When RhGa in contact with Ge(100) is calculated with r²SCAN with HSE06 band edges (remark: this method failed its lab check), the electron injection barrier is 0.57 eV and the hole injection barrier is 0.08 eV.